Simulation summary

compound; symmetry; theory; result
TiHfSi4O12; #5; HSE06 hybrid DFT; "volume of the conventional unit cell 440.3 Å³; number of formula units Z 2; volume per atom 12.23 Å³"
RuNbInS5; #1; r2SCAN+rVV10; "cell volume V 1399 Å³; number of atoms in the cell 72"
KCdP; P-6m2; HSE06 hybrid DFT; "cell volume 85.99 Å³; number of atoms in the cell 3"
Au2RuZr; #123; r2SCAN meta-GGA; "unit cell volume 67.54 Å³; number of formula units Z 1"
Ta3PbTlTeO10F2; #19; r2SCAN meta-GGA; "unit cell volume 1122 Å³; number of atoms in the cell 72; volume per atom 15.58 Å³"
MgSiO3; #72; DFT (PBEsol); "unit-cell volume (Z = 8) 563.6 Å³; volume per atom 14.09 Å³"
Nb3W; Fm-3m; r2SCAN+SOC; "unit cell volume 277.5 Å³; number of atoms in the cell 16"
AlScSb2S6; #160; rVV10; "conventional cell volume (hexagonal axes) 681.3 Å³; number of formula units Z 3"
SnPbO2Se; #123; DFT-LDA; cell volume V (5 atoms) 87.52 Å³
RuZr3; #71; r2SCAN meta-GGA; unit-cell volume (Z = 2) 160.8 Å³
Zn5Pd; #189; HSE03; "volume of the unit cell 86.85 Å³; number of formula units Z 1; volume per atom 14.47 Å³"
MoNbTa4C3; #156; HSE06 hybrid DFT; "volume of the conventional unit cell 121.6 Å³; number of atoms in the cell 9"
TiSrBaSeS3; #4; MACE-MPA-0 (machine-learned potential); "conventional cell volume (Z = 2) 408.3 Å³; volume per atom 29.16 Å³"
Al2LuScSe6; #14; SevenNet-0 (machine-learned potential); unit cell volume (Z = 2) 473.7 Å³
Al3CuIr4; #69; PET-OMAD-S (machine-learned potential); "volume of the conventional unit cell 421.5 Å³; number of formula units Z 4"
CrRbF4; #15; r2SCAN+U; "volume of the conventional unit cell 354.7 Å³; number of formula units Z 4"
ZrTiPb2O6; #99; SevenNet-0 (machine-learned potential); "cell volume 143.6 Å³; number of formula units Z 1"
Sn3GeO8; Pmm2; DFT (PBEsol); "unit-cell volume 276.7 Å³; number of formula units Z 2"
La2PNSe4; #4; r2SCAN+rVV10; "volume of the unit cell 1885 Å³; number of formula units Z 10; volume per atom 23.56 Å³"
AuAg3Ca4Sb4; #44; r2SCAN+SOC; "unit cell volume (24 atoms) 616.5 Å³; volume per atom 25.69 Å³"
In4Pt2Rh; #12; HSE06 hybrid DFT; "cell volume 290.2 Å³; number of formula units Z 2"
NiBaO3; #185; r2SCAN+U; unit cell volume (Z = 6) 397.5 Å³
PdCo3; #187; r2SCAN meta-GGA; "cell volume V 47.84 Å³; number of formula units Z 1"
Al2MgSe4; #121; DFT (PBEsol); "unit cell volume 346.3 Å³; number of atoms in the cell 14"